DFT results

Calculations on TiCs2Ge3O9 in R32 with r2SCAN+rVV10 yield a density of 4.35 g/cm³, an energy above competing phases of 25 meV/atom and a cohesive energy of 5.21 eV/atom. With PET-OMAD-S (machine-learned potential), we obtain for ordered Cd0.5Hg0.5Se in P-4m2 a bulk modulus of 51 GPa. With HSE06 hybrid DFT, we obtain for KZnP in P-6m2 a calculated least direct gap of 1.75 eV. Calculations on a film of TiN 4 nm thick with scandium segregated at its Σ5(210) grain boundaries with PBE with saddles yield a log10 of the lifetime in hours of 3.08, a solution energy of copper of 0.803 eV, a migration barrier of copper of 0.928 eV and a boundary energy of 1.66 J/m². Calculations on Cs3SbTe3 in R3m with r2SCAN+rVV10 yield a formation energy of -1.0 eV per atom. With GFN1-xTB (tight binding), we obtain for CuAu-type In0.5Ga0.5P (-2% biaxial strain in the (001) plane) an energy relative to the unstrained cell of 6.010 meV/atom and a mean in-plane stress, positive in tension of -2.037 GPa. With DFT (PBE), we obtain for Rb2GeS3 in C2/m a formation energy of -1.0 eV per atom. Calculations on LiSiBO4 in I-4 with r2SCAN+rVV10 yield a density of 2.80 g/cm³ and a cohesive energy of 6.26 eV/atom. With DFT (PBE), we obtain for CrPb2O5 in C2/m a magnetic moment of 0.0 μB per atom. With DFT (PBEsol), we obtain for NaIn2 in P63/mmc a lowest optical phonon at the zone centre (negative if imaginary) of 34.41 cm⁻¹. Calculations on B2 RuSc (-0.5% biaxial strain in the (001) plane) with DFT (PBEsol) (remark: doubtful: the k-mesh, or the interpolation on it, may be too coarse) yield a resistivity from phonons at 300 K (in the basal plane) of 7.857 μΩ cm, a resistivity from phonons at 300 K (along c) of 7.592 μΩ cm, an electron-phonon coupling constant λ of 0.421 and an electrons' mean free path at 300 K of 9.506 nm. Calculations on PtMgGd in P-62m with r2SCAN meta-GGA yield a density of 9.65 g/cm³, a cohesive energy of 4.77 eV/atom and a states at Fermi level of 0.61 per eV per atom.